Calculated properties

PbBi2S4 [Pnma]; HSE06, corrected for spin-orbit coupling (remark: it relaxed far from the starting structure); ΔE<sub>f</sub> -0.28 eV atom⁻¹
Ca<sub>3</sub>NiIn<sub>3</sub>Ge<sub>2</sub> [P-62m]; r2SCAN; K<sub>0</sub> 61 GPa
Mg4Mo2O9 [P-3c1], no spin; r2SCAN+U; cell volume per atom 10.5 Å3/atom
La<sub>5</sub>Ga<sub>2</sub>Al [I4/mcm]; r2SCAN; spontaneous magnetization 0.065 T; spin polarisation P(E<sub>F</sub>) -4 %
C [Fd-3m], interstitial silver, in the growth that favours it most; r2SCAN with HSE06 band edges; formation energy in the +1 charge state with the Fermi level at the valence band maximum 23.44 eV; formation energy in the 0 charge state with the Fermi level at the valence band maximum 26.06 eV
Sr<sub>2</sub>SnS<sub>4</sub> [Ama2], interstitial hydrogen; r2SCAN+rVV10 with HSE06 band edges; transition level ε(-1/+1) measured from the VBM 2.44 eV; transition level ε(-1/+1) measured down from the CBM 1.17 eV
Ti<sub>3</sub>Al(20-21) (P6<sub>3</sub>/mmc) deposited on CdSe(10-10) (P6<sub>3</sub>mc); r2SCAN+rVV10 (remark: this method failed a lab check: work of separation); work of separation per unit area 1.79 J/m²
ZrSnS<sub>3</sub> [Pnma], (100) slab, Sn termination above S (out of ZrS), S, Zr (out of ZrS) and S; r2SCAN+rVV10; displacement of surface tin atoms away from the middle of the slab -0.12 angstrom
Sr<sub>2</sub>Au<sub>3</sub>Bi [Fmmm], (110) slab; r2SCAN; surface energy 0.51 J/m²
BZT (Ba<sub>3</sub>ZnTa<sub>2</sub>O<sub>9</sub>); r2SCAN; stiffness coefficient c<sub>11</sub> 268 GPa; stiffness coefficient c<sub>12</sub> 101 GPa; stiffness coefficient c<sub>13</sub> 86.5 GPa; stiffness coefficient c<sub>33</sub> 287 GPa; stiffness coefficient c<sub>44</sub> 61.2 GPa; stiffness coefficient c<sub>14</sub> 21.2 GPa
SrLaO2(O2) [Cm]; HSE06; calculated E<sub>g</sub> (direct) 2.08 eV
Cd8Te7Se [F-43m], interstitial Te; r2SCAN+rVV10 with HSE06 band edges; number of unpaired electrons in the +1 charge state 1; number of unpaired electrons in the 0 charge state 0.00
SrRh<sub>2</sub>Sn [P6<sub>3</sub>/mmc]; r2SCAN; width of the hyperbolic frequency range 0.00 eV; mean interband ε″ (800–2500 nm) 36
Zr7Tl2C6 [R-3m]; r2SCAN; net magnetization 0.00 μB/atom
Dy3CuSnSe7 [#173]; r2SCAN shifted to the HSE06 gap; ordinary refractive index at 589 nm 3.23; refractive index for 589 nm light polarised parallel to the c-axis 3.15
monolayer ZrNCl on Cu(100); r2SCAN+rVV10; unrelaxed work of separation W<sub>sep</sub> 0.441 J/m²; interface distance d 2.76 angstrom; contact work function 4.62 eV; E<sub>vac</sub>(with sheet) − E<sub>vac</sub>(without sheet) 0.0859 eV
CsAlP<sub>2</sub>Se<sub>2</sub>S<sub>5</sub> [C2]; r2SCAN+rVV10; formation energy relative to the convex hull 6 meV atom⁻¹; cohesive energy 3.66 eV atom⁻¹; density ρ 3.14 g/cc
BiScSe<sub>3</sub> [R3m]; r2SCAN+rVV10 and r2SCAN; piezoelectric stress coefficient e<sub>33</sub> maximized over crystal orientation 0.96 C/m2; effective d<sub>33</sub> along the optimum direction 13.9 pC/N; largest piezoelectric shear constant d 23.8 pC/N; absolute value of the hydrostatic piezoelectric modulus d<sub>h</sub> 17.4 pC/N; longitudinal piezoelectric g constant maximised over direction 119 mV m/N; (k_t²)_max 9.0 %
Sr2LaWO6 [P-1]; r2SCAN+U; stiffness coefficient c<sub>45</sub> -0.9 GPa; stiffness coefficient c<sub>46</sub> -4.9 GPa; stiffness coefficient c<sub>56</sub> 4.2 GPa
CdSe(110) (F-43m)/CuGaTe<sub>2</sub>(110) (I-42d) stack; r2SCAN+rVV10 with dielectric-dependent hybrid r2SCAN band edges (remark: this method missed its lab check); band offset CBM(film) − CBM(substrate) -0.75 eV
Y<sub>3</sub>PdSi<sub>3</sub> [C2/m]; r2SCAN; density of states at the Fermi level 0.45 per eV per atom
double perovskite Sr<sub>2</sub>AlTaO<sub>6</sub> [Fm-3m]; r2SCAN; F<sub>vib</sub>(50 K) 65 meV atom⁻¹; F<sub>vib</sub>(100 K) 63 meV atom⁻¹; F<sub>vib</sub>(200 K) 54 meV atom⁻¹; F<sub>vib</sub>(298 K) 36 meV atom⁻¹; F<sub>vib</sub>(600 K) -53 meV atom⁻¹; F<sub>vib</sub>(1000 K) -226 meV atom⁻¹
B2NP [P-4m2], +3% biaxial strain in the (110) plane, other dimensions held; mBEEF; energy relative to the unstrained structure 26.96 meV atom⁻¹; avg. in-plane stress (+ = tension) 16.52 GPa
SnTe [Pnma], (101) slab, Sn termination above Sn; r2SCAN+rVV10; surface energy 0.35 J/m²